First-principles data

With r2SCAN + spin-orbit coupling, we obtain for Bi2O2Se (I4/mmm) (remark: The undoped crystal's own electrons and holes change the coefficient by 10 μV/K or more up to 10¹⁸ per cm³ at 600 K and up to 10¹⁹ at 900 K, and the second set's often at heavier doping and lower temperature too. Those values, of which some even have their sign reversed, hang on the gap, and on giving electrons and holes the same relaxation time. r2SCAN usually makes a gap too narrow. HSE06 gives these bands a gap of 0.82 eV) a thermopower S (undoped, T = 600 K) of -234 μV/K and a thermopower S (undoped, T = 900 K) of -165 μV/K. Calculations on Rb2CuScCl6 (Fm-3m) with r2SCAN+rVV10 yield an average QTAIM charge of Rb of 0.88 e, an average QTAIM charge of Cu of 0.75 e, an average QTAIM charge of Sc of 1.98 e and an average QTAIM charge of Cl of -0.75 e. Calculations on Li₄CrSbO₆ (C2, no. 5) with r2SCAN+U yield an elastic shear modulus of 71.6 GPa, a tensile modulus of 176 GPa, a Poisson's ratio (μ) of 0.23, a mass density of 4.50 g/cm3, a bulk modulus (K) of 108 GPa and a universal anisotropy factor AU of 1.2. With r2SCAN meta-GGA, we obtain for NpSiH (Cmcm, no. 63) a Fermi-level density of states g(EF) in the presence of SOC of 0.27 per eV per atom. With r2SCAN+U, we obtain for NaSrCrO₄ (P2₁/m, no. 11) a V/N of 15 Å^3/atom. Calculations on Y2Co3Ge (R-3m) with DFT (PBEsol) yield a c33 of 221.5 GPa, a c44 of 29.09 GPa, a Γ-point frequency of the computational cell's topmost phonon branch of 288.6 1/cm, a ν_VRH of 0.338, a longitudinal sound velocity vl (polycrystalline) of 5.121 km s⁻¹ and a transverse acoustic velocity vT in polycrystalline form of 2.531 km s⁻¹. Calculations on V₂OF₅ (P1, no. 1) with HSE06 hybrid DFT yield a largest unsigned sphere-projected magnetic moment among vanadium sites of 1.49 μB and a largest unsigned sphere-projected magnetic moment among oxygen sites of 0.16 μB. With r2SCAN+rVV10, we obtain for Li₃Cu₂Br₆ (R-3m, no. 166) a net magnetization of 0.050 T and a spin polarization at EF of -100 %. With r2SCAN+U, we obtain for Mg₂CoV₂O₈ (Cmce, no. 64) a gravimetric heat capacity at constant volume (298 K) of 0.696 kJ/(kg K). Calculations on rubidium auride (Pm-3m, no. 221) with r2SCAN shifted to the HSE06 gap yield a direct absorption coefficient at 589 nm of 8.5 per μm and an ideal PCE at 0.5 μm absorber thickness (direct transitions only) of 1.0 %. Calculations on RbCuAm₂S₄ (Cmcm, no. 63) with r2SCAN meta-GGA yield a formation energy from the elements of -1.7 eV atom⁻¹. Calculations on L12 Mn₃Sb (Pm-3m, no. 221) with r2SCAN meta-GGA (remark: metallic, and in good metals electrons carry most of the heat) yield a κe at room temperature (Wiedemann–Franz, PBEsol) of 22 W/m-K, a B/G of 1.64, a longitudinal sound velocity vL of 4.18 km s⁻¹, a transverse acoustic velocity of 2.42 km s⁻¹, an average acoustic velocity of 2.69 km s⁻¹, a Debye characteristic temperature of 316 K and a minimum lattice contribution to the thermal conductivity of 0.78 W/m-K. Calculations on AuCrS₂ (R-3m, no. 166) with PBEsol+U yield an electronic dielectric constant of 10.7, a phonon contribution to the static permittivity of 0.72, an optical refractive index of 3.27, a refractive index anisotropy (Δn) of 0.226, a below-gap reflectance of 0.283 and a high-frequency polarizability α∞ of 13.8 Å³ per formula unit. Calculations on Cs2ZnAlAs2Br (I-4m2) with r2SCAN meta-GGA yield a mass density of 4.67 g/cm3, a decomposition energy ΔEd (compound minus competing phases) of 6 meV per atom and a cohesive energy per atom of 2.96 eV atom⁻¹. With HSE06 + spin-orbit coupling, we obtain for AuGa₅Te₈ (C2, no. 5) a 300 K undoped thermopower along the axis of third-highest σ of -363 μV/K, a 600 K undoped thermopower along the axis of third-highest σ of -216 μV/K and a 900 K undoped thermopower along the axis of third-highest σ of -160 μV/K. Calculations on AgPdF₄ (C2/m, no. 12) with HSE06 hybrid DFT yield an electronic dielectric constant of 4.33, an optical refractive index of 2.08, a refractive index anisotropy (Δn) of 0.459, a below-gap reflectance of 0.123 and a high-frequency polarizability α∞ of 11.1 Å³ per formula unit. Calculations on Ga₄Al₂O₉ (P-3c1, no. 165) (absolute temperature 600 K) with r2SCAN meta-GGA yield a frequency at 50% cumulative lattice thermal conductivity of 96 1/cm and a frequency at 90% cumulative lattice thermal conductivity of 200 1/cm. With HSE06 + spin-orbit coupling, we obtain for the interface of AlSb₀.₃₇₅P₀.₆₂₅ with Sn₀.₁₂₅Ge₀.₈₇₅ grown on Ge₀.₉₀₆₂₅Sn₀.₀₉₃₇₅(110) (remark: this method failed a lab check: barrier for electrons) a conduction band lineup (second layer measured from the first layer) of -0.115 eV. Calculations on melt-quenched amorphous Al₀.₆₅La₀.₂Hf₀.₀₉Zr₀.₀₆Ox with r2SCAN meta-GGA (remark: a learned potential made the glass) yield an ε(0) of 14.783. Calculations on a neutral vacant carbon site (VC) in cubic dititanium carbide (in the carbon-rich limit) with r2SCAN meta-GGA yield a formation energy before relaxation of 3.31 eV and a ΔM_tot of 0.0 μB. With r2SCAN+U, we obtain for manganese orthoarsenate (P2₁/c, no. 14) an occupation n_2p per O atom of 5.1 and an occupied O 2p band centre relative to the VBM of -3.90 eV. Calculations on a Ta₂W(102) slab (I4/mmm, no. 139) with r2SCAN meta-GGA yield a vacuum work function of 4.4 eV. Calculations on Ni₈Be₈H (P4/mmm, no. 123) with r2SCAN meta-GGA yield a magnetic moment per atom of 0.0 μB per atom. Calculations on ZnInAlO₄ (Cmcm, no. 63) (absolute temperature 300 K) with r2SCAN meta-GGA yield a median mean free path (MFP) of heat-conducting phonons of 120 nm, a median group velocity of heat-carrying phonons of 3.5 km s⁻¹ and a median heat-carrier lifetime of 30 ps. Calculations on a Nb₂CuAl₃(10-10) slab (P6₃/mmc, no. 194) (4.4 Å slab) with r2SCAN meta-GGA yield a surface energy γ of 2.2 J m-2. With r2SCAN meta-GGA, we obtain for Ta₂VC₃ (P-3m1, no. 164) a formation energy from the elements of -0.6 eV atom⁻¹. Calculations on delafossite PtCoO₂ with r2SCAN meta-GGA yield a density of states N(E) averaged over approximately EF ± 0.2 eV of 0.132 states/eV per atom. Calculations on Sr-ended SrHfO₃ (010) with an Ag (111) overlayer with r2SCAN+rVV10 (remark: this method failed a lab check: a work of adhesion's change between two substrates) yield a work of interfacial separation per unit area of 0.710 J m-2, a work of adhesion (limited to the metal's work of cohesion) of 0.714 J m-2 and an equilibrium contact angle of 115 deg. With r2SCAN+rVV10 shifted to the HSE06 gap, we obtain for Cs₂ZnTeS (P2₁/m, no. 11) a n (λ = 589 nm, E at 5° to c) of 1.98, a principal refractive index at 589 nm (axis close to the bc-plane normal) of 2.19 and an index of refraction for b-polarized light (589 nm) of 2.41. Calculations on Nb₃AuC₂ (P6₃/mmc, no. 194) with r2SCAN meta-GGA yield a bare intraband plasma frequency ħω_p of 3.67 eV, a minimum principal-axis bare plasma energy ħω_p,min of 3.51 eV, a lowest plasmon excitation energy of 17.31 eV, a plasmonic FOM (−Re ε/Im ε) at 633 nm of 0.34, a solar-weighted absorptance of an optically thick sample of 39 % and a visible light transmittance of a 10 nm film of 23 %. With HSE06 hybrid DFT, we obtain for a Zr₂Co₂Al(100) slab (P4/mbm, no. 127) (6.9 Å slab) a density of states N(E) averaged over approximately EF ± 0.2 eV of 0.509 states/eV per atom. With r2SCAN meta-GGA, we obtain for YMnC₂ (Amm2, no. 38) an Y 4d partial density of states at the Fermi level per eV per Y atom of 0.34, a Mn 3d partial density of states at the Fermi level per eV per Mn atom of 0.53 and a C 2p partial density of states at the Fermi level per eV per C atom of 0.11.